Computed values

Q: What does r²SCAN give for Ca₂CuIn₈ in P4/mmm?
A: The E_above_hull is 30 meV/atom, the energy of cohesion is 2.79 eV per atom, the electronic DOS g(EF) is 0.40 per eV per atom, the γ_bare is 10.4 mJ/(mol K²) and the D_calc is 6.60 g cm⁻³.

Q: What does r²SCAN give for Ta₂Mn₃Al in P6₃/mmc?
A: The E_above_hull is 0.0 meV/atom, the energy of cohesion is 5.08 eV per atom, the electronic DOS g(EF) is 0.49 per eV per atom, the γ_bare is 6.96 mJ/(mol K²), the D_calc is 10.67 g cm⁻³ and the formation enthalpy with spin-orbit coupling is -0.218 eV per atom.

Task: estimate the PET-OMAD-S (machine-learned potential) result for MgZrGa₂ in P4/mmm.
Answer: entropy S at T = 298.15 K 133.64 J/(mol K)

Task: estimate the r²SCAN result for AcRhSiN in P4/nmm.
Answer: E_above_hull 0.0 meV/atom, energy of cohesion 5.95 eV per atom, electronic DOS g(EF) 0.28 per eV per atom, γ_bare 2.64 mJ/(mol K²), D_calc 8.89 g cm⁻³ and formation enthalpy with spin-orbit coupling -1.341 eV per atom

Task: estimate the r²SCAN result for TaV₂Ru in F4̄3m.
Answer: E_above_hull 64 meV/atom, energy of cohesion 6.19 eV per atom, electronic DOS g(EF) 0.55 per eV per atom, γ_bare 5.16 mJ/(mol K²), D_calc 10.95 g cm⁻³ and formation enthalpy with spin-orbit coupling -0.292 eV per atom

Task: estimate the r²SCAN result for La5AgSi3 in P-62m.
Answer: E_above_hull 91 meV/atom, energy of cohesion 4.62 eV per atom, electronic DOS g(EF) 0.41 per eV per atom, γ_bare 8.73 mJ/(mol K²) and D_calc 5.85 g cm⁻³

Task: estimate the r²SCAN result for MgNi₄Zn in F4̄3m.
Answer: E_above_hull 80 meV/atom, energy of cohesion 3.72 eV per atom, electronic DOS g(EF) 0.90 per eV per atom, γ_bare 12.66 mJ/(mol K²) and D_calc 7.35 g cm⁻³

Task: estimate the r2SCAN, quasi-harmonic to first order, at constant pressure, with the electrons' part, if any result for ScTi₃N₄ in R3̄m.
Answer: r2SCAN isobaric heat capacity at 300 K 151.2 J/(mol K)

Task: estimate the r²SCAN result for Ba₂SrBiO₆ in R3̄.
Answer: E_above_hull 67 meV/atom, energy of cohesion 4.70 eV per atom, electronic DOS g(EF) 0.58 per eV per atom, γ_bare 13.7 mJ/(mol K²), D_calc 6.42 g cm⁻³ and formation enthalpy with spin-orbit coupling -2.138 eV per atom

Task: estimate the r2SCAN, harmonic, at constant volume result for YNi₅Zn₇ in Imm2.
Answer: harmonic vibrational heat capacity at 298 K calculated with r2SCAN 307 J/(mol K)

Q: What does PBEsol+DMFT give for a (110) slab of V₄Fe₅Ga in P4/mmm (4.0 Å thick layer)?
A: The electronic heat capacity coefficient is 38.46 mJ/(mol K²).

Q: What does r²SCAN give for Y₂H₂S in P3̄m1?
A: The E_above_hull is 0.0 meV/atom, the energy of cohesion is 4.61 eV per atom, the electronic DOS g(EF) is 0.14 per eV per atom, the γ_bare is 1.70 mJ/(mol K²) and the D_calc is 4.55 g cm⁻³.

Q: What does r²SCAN give for Mn₂Co₅GeB₂ in P4/mbm?
A: The E_above_hull is 21 meV/atom, the energy of cohesion is 4.89 eV per atom, the electronic DOS g(EF) is 0.46 per eV per atom, the γ_bare is 10.7 mJ/(mol K²) and the D_calc is 8.16 g cm⁻³.

Q: What does PBEsol+DMFT give for a (101) slab of YFeB in P4/nmm (12.7 Å thick layer)?
A: The electronic heat capacity coefficient is 11.322 mJ/(mol K²).

Q: What does PBEsol+DMFT give for RhIn₂ in Fm3̄m (using the AuIn₂ cell parameters)?
A: The electronic heat capacity coefficient is 4.407 mJ/(mol K²).

Q: What does r²SCAN give for Rh₅Pt₄Zn in Pmmm?
A: The E_above_hull is 76 meV/atom, the energy of cohesion is 5.22 eV per atom, the electronic DOS g(EF) is 1.48 per eV per atom, the γ_bare is 34.9 mJ/(mol K²), the D_calc is 15.77 g cm⁻³ and the formation enthalpy with spin-orbit coupling is -0.089 eV per atom.

Q: What does PBEsol+DMFT give for CuZnS2 in P3m1?
A: The electronic heat capacity coefficient is 5.044 mJ/(mol K²).

Task: estimate the r²SCAN result for Sr₅Ag₄In in P4/mmm.
Answer: E_above_hull 53 meV/atom, energy of cohesion 2.58 eV per atom, electronic DOS g(EF) 0.70 per eV per atom, γ_bare 16.5 mJ/(mol K²) and D_calc 5.38 g cm⁻³

Q: What does a learned potential, harmonic, at constant volume, without any electrons' part, on a structure that the potential relaxed and DFT didn't give for YCuTeS in P3m1 (element: Cu)?
A: The MLIP harmonic CV(298 K) is 94.4 J/(mol K).

Q: What does r²SCAN give for the Pd₂Sn intermetallic?
A: The volume change on formation from the elements is -12.17 %, the formation energy relative to the pure elements is -167.37 kJ/mol, the formation energy relative to competing phases is -7.44 kJ/mol, the Young's modulus (Y) is 68.700 GPa, the bulk modulus B is 143.9 GPa and the shear modulus G is 24.2 GPa.

Q: What does PBEsol+DMFT give for antiperovskite Ti₃AlN (uniaxially strained by +3.6% along [001])?
A: The electronic heat capacity coefficient is 8.595 mJ/(mol K²).

Task: estimate the r2SCAN+U result for CaCu3Ni4O12 in Im-3.
Answer: E_above_hull 54 meV/atom, electronic DOS g(EF) 0.19 per eV per atom, γ_bare 8.8 mJ/(mol K²) and D_calc 5.94 g cm⁻³

Q: What does r2SCAN+rVV10 give for amorphous 77.9TiO₂·16.3Ta₂O₅·5.8PbO (remark: a learned potential made the glass)?
A: The vibrational entropy at 300 K is 2.25 k_B per atom and the zero-point vibrational energy (ZPVE) is 72.6 meV/atom.

Q: What does r2SCAN+U, quasi-harmonic to first order, at constant pressure, with the electrons' part, if any give for MgNi4O8 in R-3m?
A: The isobaric heat capacity Cp at 300 K from r2SCAN with a Hubbard U correction is 225 J/(mol K).

Q: What does r²SCAN give for Y₃Mn₂Ge₇ in Cmmm?
A: The E_above_hull is 111 meV/atom, the energy of cohesion is 4.31 eV per atom, the electronic DOS g(EF) is 0.43 per eV per atom, the γ_bare is 12.2 mJ/(mol K²) and the D_calc is 6.35 g cm⁻³.

Task: estimate the r²SCAN result for PdPt₅Cu₆ in P2/m.
Answer: E_above_hull 25 meV/atom, energy of cohesion 4.80 eV per atom, electronic DOS g(EF) 0.71 per eV per atom, γ_bare 20.0 mJ/(mol K²), D_calc 15.07 g cm⁻³ and formation enthalpy with spin-orbit coupling -0.138 eV per atom

Q: What does r²SCAN give for Ca₂RhIrN₂ in Pmmm?
A: The E_above_hull is 0.0 meV/atom, the energy of cohesion is 5.12 eV per atom, the electronic DOS g(EF) is 0.39 per eV per atom, the γ_bare is 5.52 mJ/(mol K²), the D_calc is 6.85 g cm⁻³ and the formation enthalpy with spin-orbit coupling is -0.735 eV per atom.

Task: estimate the r2SCAN+rVV10 result for Sr₈NiCu₂ in C2/m.
Answer: E_above_hull 92 meV/atom, energy of cohesion 2.54 eV per atom, electronic DOS g(EF) 0.60 per eV per atom, γ_bare 15.5 mJ/(mol K²) and D_calc 3.20 g cm⁻³

Task: estimate the r2SCAN+rVV10 result for amorphous Al₀.₇₅Sr₀.₁₅La₀.₁O₀.₇₇₃N₀.₄₃₅ (remark: a learned potential made the glass).
Answer: vibrational entropy at 300 K 1.95 k_B per atom and zero-point vibrational energy (ZPVE) 82.2 meV/atom

Task: estimate the r²SCAN result for ScMg₂Sn₂ in Cmcm.
Answer: E_above_hull 119 meV/atom, energy of cohesion 3.11 eV per atom, electronic DOS g(EF) 0.34 per eV per atom, γ_bare 3.95 mJ/(mol K²), D_calc 4.83 g cm⁻³ and formation enthalpy with spin-orbit coupling -0.315 eV per atom

Task: estimate the r²SCAN result for Sr2Rh3PdGa4 in P-4m2.
Answer: E_above_hull 33 meV/atom, energy of cohesion 4.27 eV per atom, electronic DOS g(EF) 0.39 per eV per atom, γ_bare 9.1 mJ/(mol K²) and D_calc 7.56 g cm⁻³

Q: What does r²SCAN give for FeN₂ in Pnnm?
A: The constant-volume heat capacity (Cv, 50 K) is 2.1 J/(mol K), the constant-volume heat capacity (Cv, 100 K) is 11.4 J/(mol K), the constant-volume heat capacity (Cv, 200 K) is 33.3 J/(mol K), the constant-volume heat capacity (Cv, 298 K) is 47.7 J/(mol K), the constant-volume heat capacity (Cv, 600 K) is 65.1 J/(mol K) and the constant-volume heat capacity (Cv, 1000 K) is 71.1 J/(mol K).